{"compound": "NiCaSi2O6 clinopyroxene(0 1 0) surface", "system": "terminated by half a layer of O over Ca", "method": "r2SCAN+U", "magnetization integrated within the sphere around each topmost Ni atom [Bohr magnetons]": 1.64}
{"compound": "FeCo6Pt12", "space_group": "R-3", "method": "r2SCAN", "ħω_p [eV]": 3.60, "√⟨v_F²⟩ [×10⁵ m/s]": 2.95, "product of electrical resistivity ρ and carrier mean free path λ [×10⁻¹⁶ Ω m²]": 14.3, "lowest free-carrier plasma energy [eV]": 3.49, "largest principal value of ωp [eV]": 3.80, "resistivity–mean free path product along the best axis [×10⁻¹⁶ Ω m²]": 13.6}
{"compound": "TaScO4", "space_group": "I41/a", "method": "r2SCAN+D3(BJ)-ATM", "formation energy from the elements [eV atom⁻¹]": -3.46}
{"compound": "In3Au6Ca2", "space_group": "Cmmm", "method": "r2SCAN", "density of states at the Fermi level with spin-orbit coupling [per eV per atom]": 0.38}
{"compound": "CrNaF4", "space_group": "P21/c", "method": "r2SCAN+U shifted to the HSE06 gap", "zero-frequency electronic refractive index": 1.48, "optical dielectric constant": 2.19, "index of refraction at 589 nm": 1.49, "long-wavelength Δn": 0.030, "Δn at 589 nm": 0.031, "V-number": 62}
{"compound": "CsYN4H8", "space_group": "C2/c", "method": "HSE06", "theoretical Eg^dir [eV]": 4.02, "theoretical band gap including spin-orbit coupling [eV]": 3.94}
{"compound": "BiIn2SbS2", "space_group": "Cm", "system": "-3% uniaxial strain along [010]", "method": "r2SCAN+D3(BJ)", "lowest zone-center optical phonon frequency (negative if imaginary) [cm^-1]": 42.73}
{"compound": "ZnAlPSe", "space_group": "R3m", "system": "Fe on Zn's site", "method": "r2SCAN with HSE06 band edges", "remark": "further charges may be stable", "zero-phonon transition energy for electron capture by the q = +1 defect [eV]": 2.17, "dFC (electron capture, initial charge state +1) [eV]": 0.17, "average phonon energy ⟨ħω⟩ for electron trapping at a defect of charge +1 [meV]": 36, "S (Huang–Rhys, lower bound) for e⁻ capture at q = +1": 4.9, "classical NMP barrier (e⁻ capture, initial charge state +1) [eV]": 5.71, "free-to-bound emission peak (radiative electron capture, initial q = +1) [eV]": 2.00}
{"compound": "AlGaZn2Ag", "space_group": "P21/m", "method": "r2SCAN", "Ag 4d partial density of states at the Fermi level per eV per Ag atom": 0.052, "Zn 3d partial density of states at the Fermi level per eV per Zn atom": 0.007, "Ga 4s partial density of states at the Fermi level per eV per Ga atom": 0.054, "Ga 4p partial density of states at the Fermi level per eV per Ga atom": 0.38, "Al 3p partial density of states at the Fermi level per eV per Al atom": 0.27}
{"compound": "Zn8Ni4Y", "space_group": "I4/mmm", "method": "r2SCAN", "shear modulus of elasticity [GPa]": 53, "elastic modulus [GPa]": 139}
{"compound": "GaCuHf2(1 1 0) surface", "space_group": "Fm-3m", "system": "9.2 Å film", "method": "mBEEF", "electronic density of states near the Fermi level (within about 0.2 eV) [states/eV per atom]": 0.832}
{"compound": "Zn3Al2", "space_group": "R-3m", "method": "r2SCAN", "DOS at the Fermi level [per eV per atom]": 0.29}
{"compound": "InF3", "space_group": "R-3c", "experimental value": "a = 5.419, c = 14.43 Å (VF3 type)", "method": "revPBE+D3", "lattice parameter a [Å]": 5.347, "c [Å]": 14.809}
{"compound": "Rb3K2AgBiSb", "space_group": "R3m", "method": "HSE06", "theoretical Eg [eV]": 0.95}
{"compound": "BaZrS3", "space_group": "I4/mcm", "method": "r2SCAN", "C33 [GPa]": 155.4, "C44 [GPa]": 25.89, "Voigt-Reuss-Hill Poisson ratio ν_VRH": 0.296, "longitudinal sound velocity vl (polycrystalline) [km s⁻¹]": 5.357, "transverse acoustic velocity vT in polycrystalline form [km s⁻¹]": 2.885, "Debye temperature from elastic constants [K]": 327.7}
{"compound": "CsGaAsH", "space_group": "P3m1", "method": "r2SCAN+rVV10 shifted to the HSE06 gap", "theoretical absorption onset energy minus bandgap [eV]": 0.01, "absorption threshold for vertical transitions at α = 10 μm⁻¹ [eV]": 2.14, "direct contribution to the absorption coefficient at 589 nm [per μm]": 8.5, "limiting efficiency of a 0.5-micrometre-thick solar cell based on the direct absorption spectrum [%]": 27.7}
{"compound": "YFeNiGe2", "space_group": "I-4m2", "method": "r2SCAN", "highest spin moment in any atom-centred sphere [Bohr magnetons]": 2.39}
{"compound": "GaAuLa(0 0 1) surface", "space_group": "Imm2", "system": "terminated by half a layer of Au over La", "method": "r2SCAN", "work function φ [eV]": 3.46}
{"compound": "CdDyCsSe3", "space_group": "Cmcm", "method": "r2SCAN+rVV10", "effective hole mass parallel to a [m₀]": 0.34, "effective hole mass along the crystallographic c axis [m₀]": 1.6, "mh* (∥ b) [m₀]": 3.6}
{"compound": "Sn12PoS23", "space_group": "P1", "method": "HSE06+D3", "formation energy from the elements [eV atom⁻¹]": -0.42}
{"compound": "KC3O5N4H", "space_group": "P-1", "method": "r2SCAN", "bulk modulus [GPa]": 18}
{"compound": "Ir9Ru2Ni", "space_group": "P4/mmm", "method": "r2SCAN", "ħω_p [eV]": 6.28, "√⟨v_F²⟩ [×10⁵ m/s]": 4.85, "product of electrical resistivity ρ and carrier mean free path λ [×10⁻¹⁶ Ω m²]": 6.73, "lowest free-carrier plasma energy [eV]": 4.36, "largest principal value of ωp [eV]": 7.04, "resistivity–mean free path product along the best axis [×10⁻¹⁶ Ω m²]": 5.48}
{"compound": "NpLi4O5", "space_group": "I4/m", "method": "r2SCAN", "effective mass of electrons [m₀]": 5.10}
{"compound": "InSbSSe2", "space_group": "P3m1", "system": "2D sheet, 1 layer", "method": "PET-OMat-S+D3(BJ) (machine-learned potential)", "energy of cleavage [J/m²]": 0.37}
{"compound": "Pt6Rh5Ru", "space_group": "Immm", "method": "r2SCAN", "cell volume per atom [Å3/atom]": 14.5}
{"compound": "InNbTaC", "space_group": "P-3m1", "method": "r2SCAN", "perceptual lightness L*": 74, "a* coordinate in CIELAB color space": 0.00, "CIE b*": -3, "CIELAB chroma": 3}
{"compound": "BaP4Te2", "space_group": "Pnma", "method": "r2SCAN+rVV10 shifted to the HSE06 gap", "theoretical absorption onset energy minus bandgap [eV]": 0.27, "absorption threshold for vertical transitions at α = 10 μm⁻¹ [eV]": 2.20, "direct contribution to the absorption coefficient at 589 nm [per μm]": 3.7, "limiting efficiency of a 0.5-micrometre-thick solar cell based on the direct absorption spectrum [%]": 20.7}
{"compound": "NbZrAs", "space_group": "I4/mmm", "system": "on the lattice of ZrNbSb", "method": "PBEsol", "electronic density of states near the Fermi level (within about 0.2 eV) [states/eV per atom]": 0.578}
{"compound": "IrCs2Cl4Br2(1 0 0) surface", "space_group": "I4/mmm", "system": "3.7 Å film", "method": "PBEsol", "work function φ [eV]": 5.80}
{"compound": "Tl3Nd2NpS6", "space_group": "C2/m", "method": "r2SCAN+rVV10", "mh* (∥ b) [m₀]": 3.4, "hole eff. mass (4° from a) [m₀]": 6.7}
{"compound": "Mg4As2N", "space_group": "I4/mmm", "method": "HSE03", "electronic density of states near the Fermi level (within about 0.2 eV) [states/eV per atom]": 0.411}
{"compound": "Li3As", "space_group": "P63/mmc", "method": "r2SCAN", "band-gap shift per unit pressure [meV/GPa]": -38.8, "theoretical slope of Eg versus the natural logarithm of volume [eV]": 1.43, "theoretical V(∂Eg^dir/∂V) [eV]": -4.36, "modulus of hydrostatic compression [GPa]": 36.8}